rVV10 gives monoclinic TlSrFCl₂ (P2₁/m) a volume of the conventional unit cell (Z = 2) of 278.1 Å³. r2SCAN predicts that orthorhombic scandium cobalt germanide (Sc₆Co₂Ge) (Immm) has a volume of the unit cell (Z = 4) of 691.6 Å³. r²SCAN+rVV10 gives monoclinic mercury gold selenide (HgAu₂Se₂) (C2/c) a conventional cell volume of 516.4 Å³ and a number of formula units Z of 4. PBEsol gives cubic MnCu₃ intermetallic (Pm3̄m) (remark: not the ground state) a cell volume (Z = 1) of 48.05 Å³ and a volume per atom of 12.01 Å³. r²SCAN+U gives triclinic vanadium technetium chloride (VTcCl₆) (P1̄) a cell volume of 382.4 Å³ and a number of formula units Z of 2. r2SCAN predicts that orthorhombic nickel palladium telluride (NiPd₁₄Te) (Amm2) has a unit cell volume (32 atoms) of 483.5 Å³. r2SCAN gives trigonal chromium oxide (Cr₆O) (P3̄1m) a cell volume V of 75.17 Å³ and a number of atoms in the cell of 7. r2SCAN predicts that orthorhombic Ta₂AsP (Imm2) has a volume of the conventional unit cell of 132.5 Å³ and a number of formula units Z of 2.